DFT results

At the r2SCAN meta-GGA level, orthorhombic Mg₂Sn₅ (Pmmn) shows an imaginary part of the interband dielectric function at 3 eV of 12 and an imaginary part of the interband dielectric function at 5 eV of 2.6.
At the r2SCAN meta-GGA level, trigonal HfTiBiP (P3̄m1) shows an imaginary part of the interband dielectric function at 3 eV of 18 and an imaginary part of the interband dielectric function at 5 eV of 8.6.
According to r2SCAN meta-GGA, tetragonal Mg₂Pd₅ZnB₂ (P4/mbm) has an imaginary part of the interband dielectric function at 0.5 eV of 80, an imaginary part of the interband dielectric function at 0.75 eV of 55, an imaginary part of the interband dielectric function at 1 eV of 39, an imaginary part of the interband dielectric function at 1.25 eV of 40, an imaginary part of the interband dielectric function at 1.5 eV of 20 and an imaginary part of the interband dielectric function at 2 eV of 9.6.
According to r2SCAN meta-GGA, monoclinic La₃Al₂Sn₄ (C2/m) has an imaginary part of the interband dielectric function at 0.5 eV of 45, an imaginary part of the interband dielectric function at 0.75 eV of 34, an imaginary part of the interband dielectric function at 1 eV of 32, an imaginary part of the interband dielectric function at 1.25 eV of 27, an imaginary part of the interband dielectric function at 1.5 eV of 21 and an imaginary part of the interband dielectric function at 2 eV of 14.
At the r2SCAN meta-GGA level, orthorhombic Mo₂Rh₅Ir (Amm2) shows an imaginary part of the interband dielectric function at 0.5 eV of 73, an imaginary part of the interband dielectric function at 0.75 eV of 62, an imaginary part of the interband dielectric function at 1 eV of 47, an imaginary part of the interband dielectric function at 1.25 eV of 45, an imaginary part of the interband dielectric function at 1.5 eV of 52 and an imaginary part of the interband dielectric function at 2 eV of 55.
At the r2SCAN meta-GGA level, monoclinic Ag₈Te₂S (C2/m) shows an imaginary part of the interband dielectric function at 0.5 eV of 20, an imaginary part of the interband dielectric function at 0.75 eV of 17, an imaginary part of the interband dielectric function at 1 eV of 13, an imaginary part of the interband dielectric function at 1.25 eV of 9.6, an imaginary part of the interband dielectric function at 1.5 eV of 9.1 and an imaginary part of the interband dielectric function at 2 eV of 7.8.
At the r2SCAN meta-GGA level, tetragonal Hf₂ZrZn (P4/mmm) shows an imaginary part of the interband dielectric function at 3 eV of 14 and an imaginary part of the interband dielectric function at 5 eV of 8.9.
At the r2SCAN meta-GGA level, rhombohedral Ba₂Zn₁₅Ga₂ (R3̄m) shows an imaginary part of the interband dielectric function at 0.5 eV of 101, an imaginary part of the interband dielectric function at 0.75 eV of 83, an imaginary part of the interband dielectric function at 1 eV of 66, an imaginary part of the interband dielectric function at 1.25 eV of 57, an imaginary part of the interband dielectric function at 1.5 eV of 55 and an imaginary part of the interband dielectric function at 2 eV of 38.
At the r2SCAN meta-GGA level, tetragonal Sr₂AgIn₈ (P4/mmm) shows an imaginary part of the interband dielectric function at 0.5 eV of 99, an imaginary part of the interband dielectric function at 0.75 eV of 79, an imaginary part of the interband dielectric function at 1 eV of 47, an imaginary part of the interband dielectric function at 1.25 eV of 48, an imaginary part of the interband dielectric function at 1.5 eV of 34 and an imaginary part of the interband dielectric function at 2 eV of 16.
According to r2SCAN meta-GGA, orthorhombic Sc₆Rh₅Pt (Cmmm) has an imaginary part of the interband dielectric function at 0.5 eV of 78, an imaginary part of the interband dielectric function at 0.75 eV of 41, an imaginary part of the interband dielectric function at 1 eV of 28, an imaginary part of the interband dielectric function at 1.25 eV of 20, an imaginary part of the interband dielectric function at 1.5 eV of 15 and an imaginary part of the interband dielectric function at 2 eV of 9.1.
At the r2SCAN+rVV10 level, BiPt2Te2 (P63/mmc) shows an imaginary part of the interband dielectric function at 3 eV of 12 and an imaginary part of the interband dielectric function at 5 eV of 6.7.
At the r2SCAN meta-GGA level, tetragonal Ti₂NiGa (P4/mmm) shows an imaginary part of the interband dielectric function at 3 eV of 18 and an imaginary part of the interband dielectric function at 5 eV of 11.
At the r2SCAN meta-GGA level, Pd2PtAs (Cmcm) shows an imaginary part of the interband dielectric function at 0.5 eV of 43, an imaginary part of the interband dielectric function at 0.75 eV of 41, an imaginary part of the interband dielectric function at 1 eV of 40, an imaginary part of the interband dielectric function at 1.25 eV of 29, an imaginary part of the interband dielectric function at 1.5 eV of 25 and an imaginary part of the interband dielectric function at 2 eV of 19.
At the r2SCAN meta-GGA level, tetragonal NbPd₁₂Cu₃ (P4/mmm) shows an imaginary part of the interband dielectric function at 3 eV of 16 and an imaginary part of the interband dielectric function at 5 eV of 6.0.
According to r2SCAN meta-GGA, orthorhombic Rh₂Si (Pnma) has an imaginary part of the interband dielectric function at 0.5 eV of 78, an imaginary part of the interband dielectric function at 0.75 eV of 44, an imaginary part of the interband dielectric function at 1 eV of 41, an imaginary part of the interband dielectric function at 1.25 eV of 43, an imaginary part of the interband dielectric function at 1.5 eV of 33 and an imaginary part of the interband dielectric function at 2 eV of 21.
At the r2SCAN meta-GGA level, Hf6In2N (Fm-3m) shows an imaginary part of the interband dielectric function at 0.5 eV of 52, an imaginary part of the interband dielectric function at 0.75 eV of 61, an imaginary part of the interband dielectric function at 1 eV of 36, an imaginary part of the interband dielectric function at 1.25 eV of 27, an imaginary part of the interband dielectric function at 1.5 eV of 31 and an imaginary part of the interband dielectric function at 2 eV of 17.
According to r2SCAN meta-GGA, tetragonal CaMg₃Ga₄ (P4/mmm) has an imaginary part of the interband dielectric function at 3 eV of 12 and an imaginary part of the interband dielectric function at 5 eV of 3.8.
According to r2SCAN meta-GGA, monoclinic Zr₃CTe₃ (P2₁/m) has an imaginary part of the interband dielectric function at 3 eV of 10 and an imaginary part of the interband dielectric function at 5 eV of 10.
According to r2SCAN meta-GGA, MgGa2Al3 (C2/m) has an imaginary part of the interband dielectric function at 3 eV of 7.6 and an imaginary part of the interband dielectric function at 5 eV of 1.5.
According to r2SCAN meta-GGA, orthorhombic Y₃Ni₂Si₂ (Immm) has an imaginary part of the interband dielectric function at 0.5 eV of 43, an imaginary part of the interband dielectric function at 0.75 eV of 43, an imaginary part of the interband dielectric function at 1 eV of 41, an imaginary part of the interband dielectric function at 1.25 eV of 26, an imaginary part of the interband dielectric function at 1.5 eV of 26 and an imaginary part of the interband dielectric function at 2 eV of 14.
At the r2SCAN meta-GGA level, orthorhombic Cu₃Au₂Zn₈ (Cmmm) shows an imaginary part of the interband dielectric function at 0.5 eV of 116, an imaginary part of the interband dielectric function at 0.75 eV of 82, an imaginary part of the interband dielectric function at 1 eV of 50, an imaginary part of the interband dielectric function at 1.25 eV of 31, an imaginary part of the interband dielectric function at 1.5 eV of 21 and an imaginary part of the interband dielectric function at 2 eV of 9.7.
According to r2SCAN meta-GGA, orthorhombic ScMg₂ (Cmcm) has an imaginary part of the interband dielectric function at 0.5 eV of 68, an imaginary part of the interband dielectric function at 0.75 eV of 52, an imaginary part of the interband dielectric function at 1 eV of 44, an imaginary part of the interband dielectric function at 1.25 eV of 25, an imaginary part of the interband dielectric function at 1.5 eV of 19 and an imaginary part of the interband dielectric function at 2 eV of 16.
At the r2SCAN meta-GGA level, tetragonal WPd₆Au (P4/mmm) shows an imaginary part of the interband dielectric function at 3 eV of 20 and an imaginary part of the interband dielectric function at 5 eV of 6.2.
At the r2SCAN meta-GGA level, ZrIrPt2 (P4/mmm) shows an imaginary part of the interband dielectric function at 0.5 eV of 17, an imaginary part of the interband dielectric function at 0.75 eV of 26, an imaginary part of the interband dielectric function at 1 eV of 24, an imaginary part of the interband dielectric function at 1.25 eV of 26, an imaginary part of the interband dielectric function at 1.5 eV of 25 and an imaginary part of the interband dielectric function at 2 eV of 21.